Computed values

Task: estimate the r²SCAN result for rhombohedral ZnAlAsS (space group R3m, no. 160).
Answer: isochoric specific heat capacity (298 K) 0.445 J/g·K

Task: estimate the r²SCAN result for monoclinic intermetallic Pd4Au5Bi (space group C2/m, no. 12).
Answer: 400–700 nm absorption cross section per volume of a sphere in water in the small-particle limit 19 μm²/μm³ and 700–1350 nm absorption cross section per volume of a sphere in water in the small-particle limit 4.2 μm²/μm³

Task: estimate the r²SCAN result for orthorhombic sodium indium fluoride Na2InF5 (space group Cmcm, no. 63).
Answer: rate of change of the band gap with pressure 18.0 meV/GPa, theoretical volumetric deformation potential of the energy gap -0.71 eV, theoretical dE_g^dir/d ln V -0.80 eV and K 39.3 GPa

Task: estimate the r2SCAN+rVV10 with HSE06 band edges result for the hexagonal La(0001)/BP(111)B contact (remark: this method failed a lab check: a barrier's change between two metals on one substrate).
Answer: barrier height Φ_Bn 0.456 eV and barrier height Φ_Bp 1.49 eV

Q: What does PBEsol give for NiSiGe (space group Pmn21)?
A: The min. optical phonon freq. at Γ (imag. as negative) is 56.49 cm⁻¹.

Q: What does r²SCAN give for monoclinic RbBa2(N3)5 (space group P2/c, no. 13)?
A: The ΔE_hull is 49 meV atom⁻¹, the crystal binding energy relative to isolated atoms is 4.48 eV per atom and the theoretical density is 3.28 g/cc.

Task: estimate the r²SCAN result for tetragonal intermetallic PdPt2Al2 (space group P4/mbm, no. 127).
Answer: E_f -0.91 eV per atom

Q: What does r2SCAN+rVV10 give for orthorhombic BaSrMgSbP (space group Cmc21, no. 36)?
A: The average QTAIM atomic volume of Ba is 31.4 Å^3, the average QTAIM atomic volume of Sr is 20.7 Å^3, the average QTAIM atomic volume of Mg is 7.8 Å^3, the average QTAIM atomic volume of Sb is 53.8 Å^3 and the average QTAIM atomic volume of P is 46.2 Å^3.

Task: estimate the M06-SX result for trigonal Ga2AlN2P (space group P3m1, no. 156) (at 15 gigapascals).
Answer: theoretical bandgap 0.00 eV

Q: What does r2SCAN+U give for orthorhombic cobalt(III) oxide (space group Pbca, no. 61) (absolute temperature 300 K)?
A: The median mean free path (MFP) of heat-conducting phonons is 130 nm, the v_median of heat-carrying phonons is 4.9 km/s and the median relaxation time of heat-carrying phonons is 25 ps.

Q: What does HSE06 give for cubic lanthanum manganese oxide La2Mn2O7 (space group Fd-3m, no. 227)?
A: The magnitude of the largest Mn magnetic moment within atomic spheres is 2.80 Bohr magnetons.

Q: What does r²SCAN give for tetragonal intermetallic Ba2MgGa7 (space group P-4m2, no. 115) (remark: metallic, and in good metals electrons carry most of the heat)?
A: The Pugh ratio (K/G) is 1.42, the longitudinal acoustic velocity is 4.13 km/s, the transverse sound velocity is 2.49 km/s, the average elastic wave velocity v_m is 2.75 km/s, the Debye temperature (Θ_D) is 288 K and the minimal lattice thermal conductivity (k_min) is 0.63 W/(m K).

Task: estimate the r²SCAN result for tetragonal Pd6SnSbTe (space group I4mm, no. 107).
Answer: reflectance at 450 nm 60 %, reflectance at 550 nm 64 %, reflectance at 633 nm 67 % and reflectance at 650 nm 67 %

Task: estimate the r2SCAN+U result for tetragonal CrGeVO6 (space group P42nm, no. 102).
Answer: atomic volume 9.7 Å³/atom

Q: What does r²SCAN give for cubic barium europium platinum oxide Ba2EuPtO6 (space group Fm-3m, no. 225)?
A: The total magnetic moment per atom is 0.50 μ_B/atom.

Task: estimate the r2SCAN+rVV10 with HSE06 band edges result for β-YF3-structured YF3(111) with a Sb(0001) overlayer.
Answer: barrier height Φ_Bn 4.58 eV